DFT results

| Compound | Space group | Theory | Remark | Result |
|---|---|---|---|---|
| KH2C10O8S4 | P-1 | r²SCAN | - | lattice vibrational entropy at 50 K 65 J/(mol K); lattice vibrational entropy at 100 K 152 J/(mol K); lattice vibrational entropy at 200 K 302 J/(mol K); lattice vibrational entropy at 298 K 422 J/(mol K); lattice vibrational entropy at 600 K 712 J/(mol K); lattice vibrational entropy at 1000 K 980 J/(mol K) |
| Fe2Ir5 | Immm | PBEsol+DMFT | not the ground state | electronic specific heat coefficient 34.902 mJ/(mol K²) |